First-principles data

TeSeO<sub>4</sub> (Ima2, orthorhombic), Bi<sub>Te</sub> by the study of a defect (r2SCAN, against HSE06's band edges, with one trapped carrier's self-interaction removed) → E<sub>form</sub> (mid-gap Fermi level, growth conditions favoring the defect) 0.09 eV, defect formation energy E<sub>f</sub> (most stable site, E<sub>F</sub> at mid-gap, growth conditions favoring the defect) 0.09 eV
orthorhombic CaSnO<sub>3</sub>, F<sub>i</sub> by the study of a defect (r2SCAN, against HSE06's band edges) → E<sub>form</sub> (mid-gap Fermi level, growth conditions favoring the defect) 3.41 eV, formation energy of interstitial F at mid-gap, referenced to elemental F -0.06 eV
Ca3Ti2O7 (Cmc21), K on Ca's site by the study of a defect (r2SCAN, against HSE06's band edges) → E<sub>form</sub> (mid-gap Fermi level, growth conditions favoring the defect) 0.96 eV
moissanite-6H (SiC), Ti<sub>Si</sub> by the study of a defect (r2SCAN, against HSE06's band edges) → E<sub>form</sub> (mid-gap Fermi level, growth conditions favoring the defect) 2.26 eV, defect formation energy E<sub>f</sub> (most stable site, E<sub>F</sub> at mid-gap, growth conditions favoring the defect) 2.26 eV
Cd<sub>7</sub>ZnTe<sub>8</sub> (F-43m, cubic), H<sub>i</sub> by the study of a defect (r2SCAN+rVV10, against HSE06's band edges) → E<sub>form</sub> (mid-gap Fermi level, growth conditions favoring the defect) 1.86 eV
MgCdGe2P4 (I-4), Cr on Ge's site by the study of a defect (r2SCAN, against HSE06's band edges) → E<sub>form</sub> (mid-gap Fermi level, growth conditions favoring the defect) 1.46 eV, defect formation energy E<sub>f</sub> (most stable site, E<sub>F</sub> at mid-gap, growth conditions favoring the defect) 1.46 eV
B-type Sc<sub>2</sub>O<sub>3</sub> (C2/m, monoclinic), Li<sub>Sc</sub> by the study of a defect (r2SCAN, against HSE06's band edges, with one trapped carrier's self-interaction removed) → E<sub>form</sub> (mid-gap Fermi level, growth conditions favoring the defect) 0.29 eV
Rb<sub>5</sub>Li<sub>4</sub>CuMg<sub>2</sub>Zn<sub>3</sub>TeS<sub>9</sub> (Imm2, orthorhombic), P<sub>S</sub> by the study of a defect (r2SCAN+rVV10, against HSE06's band edges, with one trapped carrier's self-interaction removed) → E<sub>form</sub> (mid-gap Fermi level, growth conditions favoring the defect) 1.25 eV
RuO4 (P-43n), O vacancy by the study of a defect (r2SCAN+rVV10, against HSE06's band edges) → E<sub>form</sub> (mid-gap Fermi level, growth conditions favoring the defect) 1.22 eV
GaAlSb<sub>2</sub> (I-42d, tetragonal), H<sub>i</sub> by the study of a defect (r2SCAN, against HSE06's band edges) → E<sub>form</sub> (mid-gap Fermi level, growth conditions favoring the defect) 1.68 eV
Sc2TiO5 (Cmc21), Cr on Ti's site by the study of a defect (r2SCAN, against HSE06's band edges) → E<sub>form</sub> (mid-gap Fermi level, growth conditions favoring the defect) 0.69 eV